Be5O4F2 (Amm2) (temperature: 300) was studied in Boltzmann equation in r2SCAN, where its average κ_L (r2SCAN, 300 K) equals 40.0 W/mK, its minimum principal component of κ_ph(300 K) from the BTE at the r²SCAN level equals 26.17 W/mK, its max/min LTC anisotropy at room temperature (DFT-r2SCAN + BTE) equals 2.31, its mean relative phonon linewidth at room temperature (BTE, r2SCAN) equals 0.87 % and its coherence fraction κ_C/(κ_P + κ_C) at room temperature from r2SCAN BTE calculations equals 0.97 %.
Within Boltzmann equation in r2SCAN, Al2GaIn2O6N (P6_3mc) (temperature: 300) is found to have an average κ_L (r2SCAN, 300 K) of 26.7 W/mK, a minimum principal component of κ_ph(300 K) from the BTE at the r²SCAN level of 18.45 W/mK, a max/min LTC anisotropy at room temperature (DFT-r2SCAN + BTE) of 1.67, a mean relative phonon linewidth at room temperature (BTE, r2SCAN) of 0.90 % and a coherence fraction κ_C/(κ_P + κ_C) at room temperature from r2SCAN BTE calculations of 1.08 %.